Simulation summary

Sn₃RhSr₃ [C2/m, monoclinic] by r2SCAN meta-GGA => average Bader volume of Sr 21.5 Å^3, average Bader volume of Rh 28.6 Å^3, average Bader volume of Sn 39.8 Å^3
C20H24Mo2N2O8 [P-1] by r2SCAN+rVV10 => average Bader volume of N 13.8 Å^3, average Bader volume of H 6.4 Å^3, average Bader volume of Mo 13.6 Å^3, average Bader volume of C 9.4 Å^3, average Bader volume of O 16.0 Å^3
Li2ZnSi [P63/mmc] by r2SCAN meta-GGA => average Bader volume of Li 3.8 Å^3, average Bader volume of Zn 21.4 Å^3, average Bader volume of Si 33.6 Å^3
RhRuP [F-43m, cubic] by r2SCAN meta-GGA => average Bader volume of Ru 14.9 Å^3, average Bader volume of Rh 15.2 Å^3, average Bader volume of P 11.8 Å^3
C₁₈H₁₈N₈NiO₂ [P-1, triclinic] by r2SCAN+rVV10 => average Bader volume of Ni 8.8 Å^3, average Bader volume of C 9.0 Å^3, average Bader volume of O 13.2 Å^3, average Bader volume of N 17.7 Å^3, average Bader volume of H 5.9 Å^3
PdSnSe4 [P2/m] by r2SCAN+rVV10 => average Bader volume of Pd 15.8 Å^3, average Bader volume of Sn 16.8 Å^3, average Bader volume of Se 26.5 Å^3
Al₃Zr₁₂Sc [P4/mmm, tetragonal] by r2SCAN meta-GGA => average Bader volume of Sc 13.3 Å^3, average Bader volume of Zr 21.5 Å^3, average Bader volume of Al 24.8 Å^3
La2GaGe6 [C2/m] by r2SCAN meta-GGA => average Bader volume of La 22.7 Å^3, average Bader volume of Ga 17.1 Å^3, average Bader volume of Ge 22.8 Å^3